DFT results

O$_4$RuSi (space group I4$_1$md, no. 109) was studied in DFT-PBEsol, where its mean linear thermal expansion coefficient at 300 K equals 4.181 10⁻⁶/K, its mean Grüneisen parameter at 300 K equals 1.203, its heat capacity at constant pressure at 300 K equals 98.16 J/(mol K) and its entropy at 298.15 K equals 69.18 J/(mol K). CdNa$_2$Se$_4$Si (space group I$\bar{4}$2m, no. 121) was studied in r2SCAN+rVV10, quasi-harmonic to first order, at constant pressure, where its heat capacity at constant pressure at 300 K by r2SCAN equals 194.4 J/(mol K). wurtzite SeZn was studied in DFT-PBEsol, where its lowest optical phonon at the zone centre (negative if imaginary) equals 50.94 cm⁻¹, its mean linear thermal expansion coefficient at 300 K equals 7.087 10⁻⁶/K, its thermal expansion coefficient across the c axis at 300 K equals 7.327 10⁻⁶/K, its thermal expansion coefficient along the c axis at 300 K equals 6.605 10⁻⁶/K, its mean Grüneisen parameter at 300 K equals 0.788 and its heat capacity at constant pressure at 300 K equals 47.54 J/(mol K). Measurements on SeZn (F-43m) find a linear thermal expansion coefficient of 7.7 10⁻⁶/K, a linear thermal expansion coefficient of 7 10⁻⁶/K (298 K, approximate value) and a linear thermal expansion coefficient of 7.1 10⁻⁶/K (273 K). Measurements on SeZn (sphalerite, F-43m) find a heat capacity of 49 J/(mol K). Measurements on SeZn (zincblende, F-43m) find a Grüneisen parameter of 0 (low-temperature limit, from thermal expansion). Within DFT-PBEsol, the copper rhodium oxide CuRhO$_2$ (space group C2/m, no. 12) is found to have a mean linear thermal expansion coefficient at 300 K of 4.035 10⁻⁶/K, a mean Grüneisen parameter at 300 K of 0.785, a heat capacity at constant pressure at 300 K of 74.76 J/(mol K) and an entropy at 298.15 K of 79.76 J/(mol K). WC-type NW was studied in PET-OMAD-S (machine-learned potential), where its lowest optical phonon at the zone centre (negative if imaginary) equals 464.6 cm⁻¹, its mean linear thermal expansion coefficient at 300 K equals 6.267 10⁻⁶/K, its thermal expansion coefficient across the c axis at 300 K equals 10.31 10⁻⁶/K, its thermal expansion coefficient along the c axis at 300 K equals -1.812 10⁻⁶/K, its mean Grüneisen parameter at 300 K equals 2.009 and its heat capacity at constant pressure at 300 K equals 41.46 J/(mol K). zinc-blende GaSb (space group F$\bar{4}$3m, no. 216) was studied in DFT-PBEsol, where its mean linear thermal expansion coefficient at 300 K equals 6.401 10⁻⁶/K, its mean Grüneisen parameter at 300 K equals 0.723, its heat capacity at constant pressure at 300 K equals 47.78 J/(mol K) and its entropy at 298.15 K equals 77.44 J/(mol K). Experiment gives GaSb (F-43m) a linear thermal expansion coefficient of 6.9 10⁻⁶/K (zincblende, 300 K), a Grüneisen parameter of 0.75 (high-temperature value, thermal expansion), a heat capacity of 48.5 J/(mol K) (298.15 K) and a standard entropy of 75 J/(mol K) (zincblende, 298 K). O$_2$Se (space group Cmce, no. 64) was studied in a learned potential, harmonic, on a structure that the potential relaxed and DFT didn't, where its ratio of the lowest phonon gap's upper edge to its lower (1 if there is no gap) by a learned potential equals 1.42, its zero-point energy by a learned potential equals 70.1 meV per atom and its vibrational entropy at 298 K by a learned potential equals 67.5 J/(mol K). As measured, O2Se (P42/mbc) has a standard entropy of 15.94 cal/(mol K) (298 K). Within a learned potential, quasi-harmonic to first order, at constant pressure, on a structure that the potential relaxed and DFT didn't, rock-salt MnO is found to have a heat capacity at constant pressure at 300 K by a learned potential of 43.2 J/(mol K). In the lab, MnO (Fm-3m) shows a heat capacity of 45.44 J/(mol K) (manganosite, 298 K). the lithium bismuth antimonide LiBiSb$_2$ (space group P4/mmm, no. 123) was studied in PBEsol, harmonic, at constant volume, where its harmonic heat capacity at 298 K by PBEsol equals 96.0 J/(mol K). Within r2SCAN, harmonic, Pb2TmSbO6 (space group C2/c) is found to have a vibrational entropy at 298 K by r2SCAN of 272 J/(mol K), a lowest phonon among the waves that double the cell (negative if imaginary) by r2SCAN of 27 cm⁻¹, a highest phonon at Γ without the LO shift by r2SCAN of 746 cm⁻¹, a mean phonon frequency by r2SCAN of 284 cm⁻¹, a zero-point energy by r2SCAN of 52.8 meV per atom and a most imaginary phonon (negative, or 0 if there is none) by r2SCAN of 0 cm⁻¹. wurtzite BP (space group P6$_3$mc, no. 186) (at 8 GPa) was studied in DFT-PBEsol, where its entropy at 298.15 K equals 19.284 J/(mol K). Measurements on BP (cubic, F-43m) at ambient pressure find a standard entropy of 6.4 cal/(mol K) (298 K). AsB$_3$N$_2$ (space group I$\bar{4}$m2, no. 119) was studied in PET-OMAD-S (machine-learned potential), where its entropy at 298.15 K equals 48.612 J/(mol K). the strontium antimonide Sr$_2$Sb (space group I4/mmm, no. 139) was studied in r2SCAN, harmonic, where its ratio of the lowest phonon gap's upper edge to its lower (1 if there is no gap) by r2SCAN equals 1, its zero-point energy by r2SCAN equals 16.7 meV per atom and its vibrational entropy at 298 K by r2SCAN equals 142.2 J/(mol K). NiCoO2 (space group R-3m) was studied in a learned potential, harmonic, on a structure that the potential relaxed and DFT didn't, where its ratio of the lowest phonon gap's upper edge to its lower (1 if there is no gap) by a learned potential equals 1, its zero-point energy by a learned potential equals 57.4 meV per atom and its vibrational entropy at 298 K by a learned potential equals 79.2 J/(mol K). Co2HfSi2 (space group I4/mmm) was studied in PET-OMAD-S (machine-learned potential), where its lowest optical phonon at the zone centre (negative if imaginary) equals 138.2 cm⁻¹, its mean linear thermal expansion coefficient at 300 K equals 8.556 10⁻⁶/K, its mean Grüneisen parameter at 300 K equals 1.785, its heat capacity at constant pressure at 300 K equals 107.55 J/(mol K) and its entropy at 298.15 K equals 121.90 J/(mol K). Within PBEsol, quasi-harmonic to first order, at constant pressure, with the electrons' part, if any, Tl2ThSnTe4 (space group C2/m) is found to have a heat capacity at constant pressure at 300 K by PBEsol of 202.4 J/(mol K). Within DFT-PBEsol, BrCl$_3$H$_4$Sr$_4$ (space group I4mm, no. 107) is found to have a mean electronic relative permittivity of 3.810, a mean linear thermal expansion coefficient at 300 K of 20.61 10⁻⁶/K, a mean Grüneisen parameter at 300 K of 1.633, a heat capacity at constant pressure at 300 K of 228.2 J/(mol K), an entropy at 298.15 K of 322.2 J/(mol K) and a long-wavelength refractive index (mean over directions) of 1.952. Cu (space group Fm$\bar{3}$m, no. 225) (at 1.5 GPa) was studied in PET-OMAD-S (machine-learned potential), where its mean linear thermal expansion coefficient at 300 K equals 15.03 10⁻⁶/K, its mean Grüneisen parameter at 300 K equals 2.061, its heat capacity at constant pressure at 300 K equals 24.09 J/(mol K) and its entropy at 298.15 K equals 31.35 J/(mol K). As measured, Cu (Fm-3m) at ambient pressure has a linear thermal expansion coefficient of 16.8 10⁻⁶/K (hard-drawn), a Grüneisen parameter of 1.9 (298 K, thermal expansion) and a heat capacity of 24.3 J/(mol K) (OFHC copper). As measured, Cu (native copper, Fm-3m) at ambient pressure has a standard entropy of 33.15 J/(mol K) (298 K). Cr (space group Im$\bar{3}$m, no. 229) (at 2 GPa) was studied in DFT-PBEsol, where its mean linear thermal expansion coefficient at 300 K equals 6.071 10⁻⁶/K, its mean Grüneisen parameter at 300 K equals 1.595, its heat capacity at constant pressure at 300 K equals 22.46 J/(mol K) and its entropy at 298.15 K equals 21.84 J/(mol K). As measured, Cr (Im-3m) at ambient pressure has a linear thermal expansion coefficient of 6.2 10⁻⁶/K (298 K, wrought), a heat capacity of 23.5 J/(mol K) (273 to 373 K, mean over 0-100 C) and a standard entropy of 24 J/(mol K) (298 K). As measured, Cr (bcc, Im-3m) at ambient pressure has a Grüneisen parameter of 0.94. Within a learned potential, harmonic, on a structure that the potential relaxed and DFT didn't, the sodium beryllium fluoride Na$_3$BeF$_5$ (space group P4/nmm, no. 129) is found to have a ratio of the lowest phonon gap's upper edge to its lower (1 if there is no gap) by a learned potential of 1.06, a zero-point energy by a learned potential of 57.3 meV per atom and a vibrational entropy at 298 K by a learned potential of 214.2 J/(mol K). purple gold (Al$_2$Au) was studied in PET-OMAD-S (machine-learned potential), where its lowest optical phonon at the zone centre (negative if imaginary) equals 221.4 cm⁻¹, its mean linear thermal expansion coefficient at 300 K equals 11.57 10⁻⁶/K, its mean Grüneisen parameter at 300 K equals 1.678, its heat capacity at constant pressure at 300 K equals 69.78 J/(mol K) and its entropy at 298.15 K equals 91.17 J/(mol K). the strontium gold silicide SrAu$_2$Si$_2$ (space group I4/mmm, no. 139) was studied in DFT-PBEsol, where its lowest optical phonon at the zone centre (negative if imaginary) equals 59.32 cm⁻¹, its mean linear thermal expansion coefficient at 300 K equals 15.34 10⁻⁶/K, its mean Grüneisen parameter at 300 K equals 2.226, its heat capacity at constant pressure at 300 K equals 121.70 J/(mol K) and its entropy at 298.15 K equals 191.35 J/(mol K). Within PBEsol, harmonic, the sodium rhodium germanide NaRhGe (space group P4/nmm, no. 129) (element: Rh) is found to have a ratio of the lowest phonon gap's upper edge to its lower (1 if there is no gap) by PBEsol of 1.17, a zero-point energy by PBEsol of 31.3 meV per atom, a vibrational entropy at 298 K by PBEsol of 98.4 J/(mol K), a mean frequency of Rh's vibrations by PBEsol of 168 cm⁻¹, a mean force constant of Rh by PBEsol of 201 N/m and a root-mean-square displacement of Rh along one axis at 0 K by PBEsol of 0.0358 Å. Within PET-OMAD-S (machine-learned potential), the tantalum titanium carbide TaTi$_3$C$_4$ (space group Pm$\bar{3}$m, no. 221) is found to have a mean linear thermal expansion coefficient at 300 K of 6.964 10⁻⁶/K, a mean Grüneisen parameter at 300 K of 1.890, a heat capacity at constant pressure at 300 K of 141.84 J/(mol K) and an entropy at 298.15 K of 115.84 J/(mol K).